[r2SCAN] TaLaON2 (Pmc21): r.m.s. amplitude of vibration of oxygen parallel to the a axis at 298 K = 0.080 Å, u_rms(O) along b at 298 K = 0.069 Å, square root of the c-axis mean-square displacement (MSD) of O at 298 K = 0.081 Å, r.m.s. amplitude of vibration of nitrogen parallel to the a axis at 298 K = 0.083 Å, u_rms(N) along b at 298 K = 0.088 Å, square root of the c-axis mean-square displacement (MSD) of N at 298 K = 0.084 Å
[r2SCAN] AgLaOS (P4/nmm): square root of the c-axis mean-square displacement (MSD) of S at 298 K = 0.096 Å, root-mean-square displacement of sulfur perpendicular to the c axis at 298 K = 0.103 Å
[r2SCAN] BiYCaSrO6 (P-1): r.m.s. amplitude of vibration of oxygen parallel to the a axis at 298 K = 0.093 Å, u_rms(O) along b at 298 K = 0.094 Å, square root of the c-axis mean-square displacement (MSD) of O at 298 K = 0.101 Å
[r2SCAN] Ti8GeSi7 (P-1): r.m.s. amplitude of vibration of titanium parallel to the a axis at 298 K = 0.062 Å, u_rms(Ti) along b at 298 K = 0.062 Å, square root of the c-axis mean-square displacement (MSD) of Ti at 298 K = 0.063 Å, r.m.s. amplitude of vibration of germanium parallel to the a axis at 298 K = 0.065 Å, u_rms(Ge) along b at 298 K = 0.064 Å, square root of the c-axis mean-square displacement (MSD) of Ge at 298 K = 0.060 Å
[r2SCAN] SrPdIn (Pnma): r.m.s. amplitude of vibration of indium parallel to the a axis at 298 K = 0.107 Å, u_rms(In) along b at 298 K = 0.105 Å, square root of the c-axis mean-square displacement (MSD) of In at 298 K = 0.100 Å
[r²SCAN+rVV10] Cs3Lu2Cl9 (R-3c): square root of the c-axis mean-square displacement (MSD) of Cs at 298 K = 0.172 Å, root-mean-square displacement of cesium perpendicular to the c axis at 298 K = 0.159 Å, square root of the c-axis mean-square displacement (MSD) of Lu at 298 K = 0.129 Å, root-mean-square displacement of lutetium perpendicular to the c axis at 298 K = 0.124 Å, square root of the c-axis mean-square displacement (MSD) of Cl at 298 K = 0.159 Å, root-mean-square displacement of chlorine perpendicular to the c axis at 298 K = 0.156 Å
[r2SCAN] GaFe5 (Cmmm): r.m.s. amplitude of vibration of iron parallel to the a axis at 298 K = 0.071 Å, u_rms(Fe) along b at 298 K = 0.071 Å, square root of the c-axis mean-square displacement (MSD) of Fe at 298 K = 0.072 Å, r.m.s. amplitude of vibration of gallium parallel to the a axis at 298 K = 0.072 Å, u_rms(Ga) along b at 298 K = 0.078 Å, square root of the c-axis mean-square displacement (MSD) of Ga at 298 K = 0.077 Å
[r2SCAN] SrBiO5N (Cm): r.m.s. amplitude of vibration of strontium parallel to the a axis at 298 K = 0.103 Å, u_rms(Sr) along b at 298 K = 0.107 Å, square root of the c-axis mean-square displacement (MSD) of Sr at 298 K = 0.097 Å, r.m.s. amplitude of vibration of bismuth parallel to the a axis at 298 K = 0.085 Å, u_rms(Bi) along b at 298 K = 0.104 Å, square root of the c-axis mean-square displacement (MSD) of Bi at 298 K = 0.095 Å
[r2SCAN] Sr3Rh2O6 (R-3c): square root of the c-axis mean-square displacement (MSD) of Sr at 298 K = 0.082 Å, root-mean-square displacement of strontium perpendicular to the c axis at 298 K = 0.073 Å, square root of the c-axis mean-square displacement (MSD) of Rh at 298 K = 0.054 Å, root-mean-square displacement of rhodium perpendicular to the c axis at 298 K = 0.065 Å, square root of the c-axis mean-square displacement (MSD) of O at 298 K = 0.080 Å, root-mean-square displacement of oxygen perpendicular to the c axis at 298 K = 0.080 Å
[r²SCAN+rVV10] CuSr (P63/mmc): square root of the c-axis mean-square displacement (MSD) of Sr at 298 K = 0.126 Å, root-mean-square displacement of strontium perpendicular to the c axis at 298 K = 0.127 Å, square root of the c-axis mean-square displacement (MSD) of Cu at 298 K = 0.141 Å, root-mean-square displacement of copper perpendicular to the c axis at 298 K = 0.115 Å
[r2SCAN] SnMgCa (Pnma): r.m.s. amplitude of vibration of calcium parallel to the a axis at 298 K = 0.105 Å, u_rms(Ca) along b at 298 K = 0.109 Å, square root of the c-axis mean-square displacement (MSD) of Ca at 298 K = 0.109 Å, r.m.s. amplitude of vibration of magnesium parallel to the a axis at 298 K = 0.115 Å, u_rms(Mg) along b at 298 K = 0.104 Å, square root of the c-axis mean-square displacement (MSD) of Mg at 298 K = 0.103 Å
[r2SCAN] V4YLa3O16 (C222): r.m.s. amplitude of vibration of lanthanum parallel to the a axis at 298 K = 0.064 Å, u_rms(La) along b at 298 K = 0.079 Å, square root of the c-axis mean-square displacement (MSD) of La at 298 K = 0.078 Å, r.m.s. amplitude of vibration of yttrium parallel to the a axis at 298 K = 0.073 Å, u_rms(Y) along b at 298 K = 0.077 Å, square root of the c-axis mean-square displacement (MSD) of Y at 298 K = 0.079 Å
[r2SCAN] BaSrBi2O6 (P21): r.m.s. amplitude of vibration of bismuth parallel to the a axis at 298 K = 0.072 Å, u_rms(Bi) along b at 298 K = 0.070 Å, square root of the c-axis mean-square displacement (MSD) of Bi at 298 K = 0.073 Å, r.m.s. amplitude of vibration of oxygen parallel to the a axis at 298 K = 0.109 Å, u_rms(O) along b at 298 K = 0.114 Å, square root of the c-axis mean-square displacement (MSD) of O at 298 K = 0.118 Å
[r²SCAN+U] BaSr2Mn2Si4O14 (C2): r.m.s. amplitude of vibration of manganese parallel to the a axis at 298 K = 0.075 Å, u_rms(Mn) along b at 298 K = 0.070 Å, square root of the c-axis mean-square displacement (MSD) of Mn at 298 K = 0.067 Å, r.m.s. amplitude of vibration of silicon parallel to the a axis at 298 K = 0.070 Å, u_rms(Si) along b at 298 K = 0.068 Å, square root of the c-axis mean-square displacement (MSD) of Si at 298 K = 0.068 Å
[r2SCAN] HfYSbO6 (P-31c): square root of the c-axis mean-square displacement (MSD) of O at 298 K = 0.081 Å, root-mean-square displacement of oxygen perpendicular to the c axis at 298 K = 0.076 Å
[r²SCAN+U] MoTaFeO6 (P42nm): square root of the c-axis mean-square displacement (MSD) of Fe at 298 K = 0.071 Å, root-mean-square displacement of iron perpendicular to the c axis at 298 K = 0.075 Å, square root of the c-axis mean-square displacement (MSD) of Ta at 298 K = 0.080 Å, root-mean-square displacement of tantalum perpendicular to the c axis at 298 K = 0.071 Å, square root of the c-axis mean-square displacement (MSD) of Mo at 298 K = 0.068 Å, root-mean-square displacement of molybdenum perpendicular to the c axis at 298 K = 0.068 Å
[r2SCAN] ZnBeS2 (Pmn21): r.m.s. amplitude of vibration of sulfur parallel to the a axis at 298 K = 0.080 Å, u_rms(S) along b at 298 K = 0.078 Å, square root of the c-axis mean-square displacement (MSD) of S at 298 K = 0.080 Å
[r²SCAN+rVV10] ZrHf2S6 (C2/m): r.m.s. amplitude of vibration of sulfur parallel to the a axis at 298 K = 0.103 Å, u_rms(S) along b at 298 K = 0.085 Å, square root of the c-axis mean-square displacement (MSD) of S at 298 K = 0.104 Å
[r2SCAN] BaSr5O6 (C2/m): r.m.s. amplitude of vibration of oxygen parallel to the a axis at 298 K = 0.092 Å, u_rms(O) along b at 298 K = 0.092 Å, square root of the c-axis mean-square displacement (MSD) of O at 298 K = 0.093 Å
[r2SCAN] VAgOF4 (P21/c): r.m.s. amplitude of vibration of silver parallel to the a axis at 298 K = 0.163 Å, u_rms(Ag) along b at 298 K = 0.171 Å, square root of the c-axis mean-square displacement (MSD) of Ag at 298 K = 0.183 Å, r.m.s. amplitude of vibration of vanadium parallel to the a axis at 298 K = 0.137 Å, u_rms(V) along b at 298 K = 0.140 Å, square root of the c-axis mean-square displacement (MSD) of V at 298 K = 0.138 Å
[r²SCAN+rVV10] Sr6Sb2AsP (P21/c): r.m.s. amplitude of vibration of arsenic parallel to the a axis at 298 K = 0.111 Å, u_rms(As) along b at 298 K = 0.103 Å, square root of the c-axis mean-square displacement (MSD) of As at 298 K = 0.111 Å, r.m.s. amplitude of vibration of phosphorus parallel to the a axis at 298 K = 0.110 Å, u_rms(P) along b at 298 K = 0.102 Å, square root of the c-axis mean-square displacement (MSD) of P at 298 K = 0.113 Å
[r2SCAN] Be2SeS (I-42d): square root of the c-axis mean-square displacement (MSD) of Be at 298 K = 0.088 Å, root-mean-square displacement of beryllium perpendicular to the c axis at 298 K = 0.087 Å, square root of the c-axis mean-square displacement (MSD) of Se at 298 K = 0.072 Å, root-mean-square displacement of selenium perpendicular to the c axis at 298 K = 0.071 Å, square root of the c-axis mean-square displacement (MSD) of S at 298 K = 0.073 Å, root-mean-square displacement of sulfur perpendicular to the c axis at 298 K = 0.072 Å
[r2SCAN] LaAsP4 (P21/m): r.m.s. amplitude of vibration of phosphorus parallel to the a axis at 298 K = 0.103 Å, u_rms(P) along b at 298 K = 0.094 Å, square root of the c-axis mean-square displacement (MSD) of P at 298 K = 0.096 Å
[r2SCAN] anti-Ruddlesden–Popper Ca4As2O (I4/mmm): square root of the c-axis mean-square displacement (MSD) of Ca at 298 K = 0.103 Å, root-mean-square displacement of calcium perpendicular to the c axis at 298 K = 0.104 Å, square root of the c-axis mean-square displacement (MSD) of As at 298 K = 0.080 Å, root-mean-square displacement of arsenic perpendicular to the c axis at 298 K = 0.096 Å, square root of the c-axis mean-square displacement (MSD) of O at 298 K = 0.179 Å, root-mean-square displacement of oxygen perpendicular to the c axis at 298 K = 0.072 Å
[r²SCAN+rVV10] SnZrSeS3 (Pmn21): r.m.s. amplitude of vibration of selenium parallel to the a axis at 298 K = 0.106 Å, u_rms(Se) along b at 298 K = 0.110 Å, square root of the c-axis mean-square displacement (MSD) of Se at 298 K = 0.121 Å, r.m.s. amplitude of vibration of sulfur parallel to the a axis at 298 K = 0.102 Å, u_rms(S) along b at 298 K = 0.111 Å, square root of the c-axis mean-square displacement (MSD) of S at 298 K = 0.122 Å
[r2SCAN] NbSnScO6 (P42nm): square root of the c-axis mean-square displacement (MSD) of Sc at 298 K = 0.059 Å, root-mean-square displacement of scandium perpendicular to the c axis at 298 K = 0.073 Å, square root of the c-axis mean-square displacement (MSD) of Sn at 298 K = 0.052 Å, root-mean-square displacement of tin perpendicular to the c axis at 298 K = 0.061 Å, square root of the c-axis mean-square displacement (MSD) of Nb at 298 K = 0.053 Å, root-mean-square displacement of niobium perpendicular to the c axis at 298 K = 0.065 Å
[r2SCAN] Mo4GdNa5O16 (I41/a): square root of the c-axis mean-square displacement (MSD) of Na at 298 K = 0.117 Å, root-mean-square displacement of sodium perpendicular to the c axis at 298 K = 0.130 Å, square root of the c-axis mean-square displacement (MSD) of Gd at 298 K = 0.082 Å, root-mean-square displacement of gadolinium perpendicular to the c axis at 298 K = 0.079 Å, square root of the c-axis mean-square displacement (MSD) of Mo at 298 K = 0.091 Å, root-mean-square displacement of molybdenum perpendicular to the c axis at 298 K = 0.086 Å
[r²SCAN+rVV10] C4H4BrCsN2O3 (P21/c): r.m.s. amplitude of vibration of oxygen parallel to the a axis at 298 K = 0.154 Å, u_rms(O) along b at 298 K = 0.160 Å, square root of the c-axis mean-square displacement (MSD) of O at 298 K = 0.176 Å, r.m.s. amplitude of vibration of nitrogen parallel to the a axis at 298 K = 0.135 Å, u_rms(N) along b at 298 K = 0.147 Å, square root of the c-axis mean-square displacement (MSD) of N at 298 K = 0.148 Å
[r²SCAN+rVV10] ErCl3 (C2/m): r.m.s. amplitude of vibration of erbium parallel to the a axis at 298 K = 0.146 Å, u_rms(Er) along b at 298 K = 0.146 Å, square root of the c-axis mean-square displacement (MSD) of Er at 298 K = 0.173 Å, r.m.s. amplitude of vibration of chlorine parallel to the a axis at 298 K = 0.182 Å, u_rms(Cl) along b at 298 K = 0.182 Å, square root of the c-axis mean-square displacement (MSD) of Cl at 298 K = 0.176 Å
[r²SCAN+rVV10] BaB2Se4 (Cc): r.m.s. amplitude of vibration of barium parallel to the a axis at 298 K = 0.160 Å, u_rms(Ba) along b at 298 K = 0.132 Å, square root of the c-axis mean-square displacement (MSD) of Ba at 298 K = 0.124 Å, r.m.s. amplitude of vibration of boron parallel to the a axis at 298 K = 0.118 Å, u_rms(B) along b at 298 K = 0.115 Å, square root of the c-axis mean-square displacement (MSD) of B at 298 K = 0.100 Å
[r2SCAN] KZn4SbO7 (P63mc): square root of the c-axis mean-square displacement (MSD) of K at 298 K = 0.125 Å, root-mean-square displacement of potassium perpendicular to the c axis at 298 K = 0.130 Å, square root of the c-axis mean-square displacement (MSD) of Zn at 298 K = 0.084 Å, root-mean-square displacement of zinc perpendicular to the c axis at 298 K = 0.082 Å, square root of the c-axis mean-square displacement (MSD) of Sb at 298 K = 0.060 Å, root-mean-square displacement of antimony perpendicular to the c axis at 298 K = 0.061 Å
[r2SCAN] ZnSrBaN2 (I4mm): square root of the c-axis mean-square displacement (MSD) of N at 298 K = 0.099 Å, root-mean-square displacement of nitrogen perpendicular to the c axis at 298 K = 0.125 Å